Simulation summary

Ca4Se3S [P2/c] / r²SCAN+rVV10 / constant-volume heat capacity at 50 K 50.4 J/(mol K) / constant-volume heat capacity at 100 K 126.4 J/(mol K) / constant-volume heat capacity at 200 K 176.0 J/(mol K) / constant-volume heat capacity at 298 K 188.0 J/(mol K) / constant-volume heat capacity at 600 K 196.8 J/(mol K) / constant-volume heat capacity at 1000 K 198.4 J/(mol K)
CuLa2CsSe4 [Cmcm] / r²SCAN+rVV10 / phonon entropy at 50 K 54.4 J/(mol K) / phonon entropy at 100 K 143.2 J/(mol K) / phonon entropy at 200 K 264.0 J/(mol K) / phonon entropy at 298 K 340.8 J/(mol K) / phonon entropy at 600 K 477.6 J/(mol K) / phonon entropy at 1000 K 579.2 J/(mol K)
Al3Ag2NiZr2Hf [Amm2] / r2SCAN / energy above the hull (EAH) 70 meV atom⁻¹ / atomisation energy per atom 4.72 eV per atom / density of states at the Fermi level 0.42 per eV per atom / unenhanced Sommerfeld coefficient γ 8.82 mJ/(mol K²) / ρ_calc 7.51 g/cm³ / heat of formation with spin-orbit effects included -0.403 eV per atom
Ga5Pd3Ca [Cmcm] / r2SCAN / energy above the hull (EAH) 108 meV atom⁻¹ / atomisation energy per atom 3.72 eV per atom / density of states at the Fermi level 0.29 per eV per atom / unenhanced Sommerfeld coefficient γ 6.12 mJ/(mol K²) / ρ_calc 7.15 g/cm³
Ta2WNb [F-43m] / r2SCAN / lowest optical-branch frequency at the BZ center (negative for an imaginary mode) 144.7 1/cm / direction-averaged CLTE at 300 K 6.123 ×10⁻⁶ K⁻¹ / macroscopic Grüneisen parameter at 300 K 1.738 / isobaric heat capacity at 300 K 99.44 J/(mol K) / entropy (298.15 K) 146.80 J/(mol K)
RhPt2Sn [P4/mmm], -2.4% uniaxial strain along [110] / PBEsol+DMFT / electronic specific heat coefficient 7.256 mJ/(mol K²)
AlMnSi [P4/nmm] / PBEsol+DMFT / electronic specific heat coefficient 39.60 mJ/(mol K²)
MgAg2GeO4 [I-4] / r²SCAN, harmonic, at constant volume / CV(298 K) from r2SCAN harmonic phonons 157.6 J/(mol K)
Ga4Pd3Sr2Ge [P-4m2] / r2SCAN / energy above the hull (EAH) 53 meV atom⁻¹ / atomisation energy per atom 3.78 eV per atom / density of states at the Fermi level 0.48 per eV per atom / unenhanced Sommerfeld coefficient γ 11.4 mJ/(mol K²) / ρ_calc 6.97 g/cm³
Ir2RuW [I4/mmm] / PBEsol+DMFT / electronic specific heat coefficient 6.728 mJ/(mol K²)
Pt4LaCa3 [P4/mmm] / r2SCAN / energy above the hull (EAH) 38 meV atom⁻¹ / atomisation energy per atom 5.13 eV per atom / density of states at the Fermi level 0.31 per eV per atom / unenhanced Sommerfeld coefficient γ 5.84 mJ/(mol K²) / ρ_calc 9.92 g/cm³ / heat of formation with spin-orbit effects included -0.958 eV per atom
monoclinic CuF2 [P21/c] / r2SCAN / phonon entropy at 50 K 5.4 J/(mol K) / phonon entropy at 100 K 20.1 J/(mol K) / phonon entropy at 200 K 50.1 J/(mol K) / phonon entropy at 298 K 73.8 J/(mol K) / phonon entropy at 600 K 121.5 J/(mol K) / phonon entropy at 1000 K 158.7 J/(mol K); vs experiment: standard entropy = 77 J/(mol K)